DFT results

trigonal MgCd5S4Te2 in No. 156 was studied in PET-OMat-S (machine-learned potential), where its conventional cell volume equals 345.1 Å³ and its number of formula units Z equals 1. tetragonal LiAgBa2Te2F2 in No. 115 was studied in r²SCAN, where its unit cell volume equals 198.9 Å³ and its number of formula units Z equals 1. Fe3In2Si3 in P-1 was studied in HSE06, where its cell volume V (Z = 2) equals 217.9 Å³. Within optB88-vdW, hexagonal cadmium selenide in No. 194 is found to have a cell volume V of 96.76 Å³ and a number of atoms in the cell of 4. cubic ZnNiCoGe in No. 216 was studied in r²SCAN+rVV10, where its cell volume equals 187.3 Å³ and its number of formula units Z equals 4. monoclinic Au2PtCl4 in No. 12 was studied in r²SCAN+D4, where its volume of the conventional unit cell (14 atoms) equals 336.7 Å³. Within r²SCAN, monoclinic molybdenum trioxide in No. 15 is found to have a unit cell volume of 953.0 Å³ and a number of atoms in the cell of 64. Within rev-vdW-DF2, WMoSe4 in Cm is found to have a volume of the unit cell of 246.8 Å³ and a number of formula units Z of 2. tetragonal FeHf4Si in No. 124 was studied in r²SCAN, where its cell volume V equals 221.4 Å³ and its number of atoms in the cell equals 12. Within r²SCAN+U, terbium iron garnet (Tb3Fe5O12) is found to have a conventional cell volume of 1914 Å³, a number of formula units Z of 8 and a volume per atom of 11.96 Å³. trigonal Mo2Ti in No. 164 was studied in PBE, where its conventional cell volume equals 47.54 Å³, its number of atoms in the cell equals 3 and its volume per atom equals 15.85 Å³. monoclinic Fe2Mn3K2O10 in No. 12 was studied in r²SCAN+U, where its conventional cell volume equals 470.6 Å³ and its number of atoms in the cell equals 34. Within PBEsol, trigonal PdCoSrO6 in No. 149 is found to have a volume of the conventional unit cell of 115.8 Å³, a number of formula units Z of 1 and a volume per atom of 12.86 Å³. tetragonal Zn3CuPd5 in No. 107 was studied in r²SCAN, where its unit cell volume equals 249.5 Å³, its number of formula units Z equals 2 and its volume per atom equals 13.86 Å³. Within r²SCAN, orthorhombic NiFeMo2Ti12 in No. 65 is found to have a unit cell volume of 506.8 Å³ and a number of atoms in the cell of 32. Within r²SCAN+SOC, tetragonal TlCuTe2 in No. 122 is found to have a unit-cell volume of 501.2 Å³ and a number of atoms in the cell of 16.